Calculated properties

* FeSeS (space group Pmn21), at 600 K: r²SCAN frequency at which the normalised accumulated lattice thermal conductivity for 100 nm crystallites reaches 50% 135 cm^-1, frequency at which the normalised accumulated lattice thermal conductivity for 100 nm crystallites reaches 90% 252 cm^-1
* Bi2Mn3Ba2O2 (space group I4/mmm): r²SCAN slope of ln(magnetic moment) vs. ln(volume) 0.23, bulk modulus 50.7 GPa
* In3Zn2AlPt3Ba3 (space group Cm): optB88-vdW calculated band gap 0.00 eV
* CrAu5 (space group Cmmm), -0.75% biaxial strain in the (001) plane: HSE06 magnetic moment per atom 0.00 μ_B/atom
* Pd13Co2Ti3Hf2 (space group P4/mmm), double counting: fixed, bands: pbesol, kelvin: 600: PBEsol+DMFT at 600 K with a fixed double counting magnetic-ion contribution to the states at the poorer edge of the DMFT gap (0 if there is no gap or a wide band sets it) 0.00 %
* FeAs2O4 (space group P4_2/mbc): r²SCAN+U volume per atom 14.6 A^3/atom
* Pd4SrBaSi2 (space group P-6m2): r²SCAN imaginary part of the dielectric constant due to interband transitions at 0.5 eV 14, imaginary part of the dielectric constant due to interband transitions at 0.75 eV 5.4, imaginary part of the dielectric constant due to interband transitions at 1 eV 5.0, imaginary part of the dielectric constant due to interband transitions at 1.25 eV 5.3, imaginary part of the dielectric constant due to interband transitions at 1.5 eV 9.3, imaginary part of the dielectric constant due to interband transitions at 2 eV 7.8
* Cu4Ga3AlSe8 (space group P1): r²SCAN principal component of the electric field gradient at the aluminum site -0.105 ×10²¹ V/m², electric field gradient asymmetry η at the aluminum nucleus 0.20, magnitude of the Al quadrupole coupling constant 0.371 MHz, highest Al NQR frequency 0.111 MHz
* wurtzite GaN (space group P63mc), Ge on Ga's site next to In on Ga's site: HSE06 (remark: shallow levels aren't counted) only stable defect charge 1 e
* Au5MgSr (space group I-4m2): r²SCAN imaginary part of the dielectric constant due to interband transitions at 3 eV 6.8, imaginary part of the dielectric constant due to interband transitions at 5 eV 4.8
* Ga2InScN4 (space group R-3m), (0001) in-plane biaxial strain of +2.4%, no out-of-plane cell relaxation: PBEsol average nearest-neighbor distance 2.212 Å, minimum first-shell distance around Sc 2.236 Å, longest Sc bond length in the first coordination shell 2.236 Å
* V12AuGa3 (space group Pmmm): r²SCAN density of states at the Fermi level 0.95 per eV per atom
* PbOsSc2 (space group P4/mmm): r²SCAN D_calc 9.75 g/cm3, energy relative to competing phases 5 meV/atom, atomization energy per atom 5.27 eV/atom, electronic DOS g(EF) 0.25 per eV per atom
* ReLaSrN4 (space group P2_1/m): r²SCAN per-atom electron population of the occupied N(2p) states 4.1, DOS-weighted average of E − E_VBM over occupied N 2p states -1.93 eV
* layered LiCrO2 (space group R-3m): r²SCAN+U K/μ 1.59, P-wave velocity VP 7.67 km/s, transverse elastic wave velocity vt 4.48 km/s, Debye sound velocity vD 4.97 km/s, Debye temperature 719 K, amorphous limit of the lattice thermal conductivity 2.2 W/mK
* BaPtZn2 (space group Cmcm): r²SCAN shortest Pt–Zn bond length 2.59 Å, shortest Ba–Pt bond length 3.13 Å
* LaKCl4 (space group P4/mmm), in the unit cell of KLaBr4: LDA+SOC single-crystal elastic constant C33 22.14 GPa, single-crystal elastic constant C44 5.89 GPa, ν (Hill average) 0.211
* GaZr6N4 (space group Cmcm): r²SCAN surface formation energy of the most favourable termination of the easiest face at the N-rich extreme 1.59 J/m^2, WF of the most easily formed facet in its most stable termination at the nitrogen-rich chemical potential limit 3.21 eV
* KCl2F8 (space group I422): r²SCAN volume per atom 17.9 A^3/atom
* Ta4Nb2W3 (space group P-3m1): r²SCAN volume per atom 17.2 A^3/atom
* TiCr3Cu2S8 (space group R-3m), T = 600 K: r²SCAN cubic anharmonicity of the forces at classical thermal amplitudes as a percentage of the harmonic term 26, percent of heat-carrying phonon scattering due to four-phonon processes 16, percent of lattice heat conduction due to interband phonon tunneling 7
* BaCaRh2N2 (space group P-4m2): r²SCAN stiffness matrix element C11 312 GPa, stiffness matrix element C12 50.7 GPa, stiffness matrix element C13 56.3 GPa, stiffness matrix element C33 117 GPa, stiffness matrix element C44 31.6 GPa, stiffness matrix element C66 27.2 GPa
* Ba3ScCO3F7 (space group Cmcm): r²SCAN K/μ 2.83, P-wave velocity VP 4.47 km/s, transverse elastic wave velocity vt 2.19 km/s, Debye sound velocity vD 2.46 km/s, Debye temperature 295 K, amorphous limit of the lattice thermal conductivity 0.80 W/mK
* AuGaTe2 (space group P1), -1% biaxial strain in the (001) plane: HSE06+D3(BJ) calculated band gap 0.82 eV
* SrMgF4 (space group Cmc21), electrons: r²SCAN+SOC thermoelectric power (TEP) at 600 K with doping of 1e+18 per cubic centimetre -511 μV/K, thermoelectric power (TEP) at 600 K with doping of 1e+19 per cubic centimetre -315 μV/K, thermoelectric power (TEP) at 600 K with doping of 1e+20 per cubic centimetre -137 μV/K
* Au2ZnF8 (space group P2_1/c), p-type conduction: r²SCAN+SOC (remark: The holes are so heavy that they may hop rather than move in bands, which the calculation assumes) maximum power factor per unit relaxation time (PF/τ) at 300 K 15 ×10¹⁰ W/(m K² s), maximum power factor per unit relaxation time (PF/τ) at 600 K 18 ×10¹⁰ W/(m K² s), maximum power factor per unit relaxation time (PF/τ) at 900 K 18 ×10¹⁰ W/(m K² s)
* MnB2 (space group Pmmn): PBEsol+DMFT largest lasting magnetic moment of any d shell in the paramagnetic regime 0.410 Bohr magnetons, largest instantaneous d-electron local moment 1.901 Bohr magnetons, mass enhancement m*/m 1.525
* Sc5Sb3N (space group P6_3/mcm): r²SCAN bulk modulus 86.6 GPa
* LiNbO3-type NiPbO3: r²SCAN+U splitting between the top valence band and the next same-spin band 0.20 eV
* Pt4Ti2HfSb4 (space group I-42m): HSE06 calculated minimum vertical gap between the valence and conduction bands 1.89 eV, calculated band gap including spin-orbit coupling 1.36 eV, calculated minimum direct band gap with spin-orbit coupling 1.76 eV
* Pt3Rh3V2 (space group P-6m2): r²SCAN+SOC MCA constant 1.49 MJ/m³, magneto-crystalline anisotropy energy E_MCA 1.0 meV per magnetic atom
* TcNa3Cl8 (space group C222): r²SCAN+rVV10 shortest Tc–Cl bond length 2.35 Å, shortest Na–Cl bond length 2.65 Å